- Y3Mg2Au3Zn intermetallic in Amm2: r2SCAN meta-GGA Zn quadrupolar coupling magnitude 1.56 MHz, position of the highest-frequency peak in the zinc NQR spectrum 0.468 MHz
- Cs2P2Se6 in Immm, temp. 300 K: r2SCAN+rVV10 phonon thermal conductivity along the a axis 0.85 W/m-K, κL,b 0.37 W/m-K, lattice thermal conductivity κl in the c direction 0.57 W/m-K
- Sr2CuZn2P3 in P63/mmc: r2SCAN meta-GGA nearest-neighbour Cu–P distance 2.36 Å, nearest-neighbour Zn–P distance 2.46 Å, nearest-neighbour Sr–P distance 3.07 Å
- Mg2Cd2O3(OH)2 in P-3m1: r2SCAN+rVV10 shifted to the HSE06 gap long-wavelength refractive index 1.90, high-frequency dielectric constant ε∞ 3.60, n at 589 nm 1.95, Δn(λ → ∞) 0.027, Δn(589 nm) 0.016, Abbe coefficient 20
- 1T-HfTe2: r2SCAN+rVV10 density of states at the Fermi level with spin-orbit coupling 0.21 per eV per atom
- InGaS2Se in Cm, +0.75% biaxial strain parallel to (001): MACE-MPA-0 (machine-learned potential) (remark: without LO-TO splitting) maximum zone-center phonon frequency (no LO-TO splitting) 307 cm-1
- C4H2Cl2N2S in P21/c: r2SCAN+rVV10 E_hull 357 meV atom⁻¹, cohesive energy Ec 4.53 eV/atom, calculated density 1.94 g cm⁻³
- Ag3GeF9 in C2/c: r2SCAN meta-GGA ΔE to next VB (same spin) 0.00 eV